Computed values

* CaMn2O6Y (space group No. 26): r2SCAN energy by which the lowest altermagnetic ordering is favored over its best non-AM competitor -21.7 meV per magnetic atom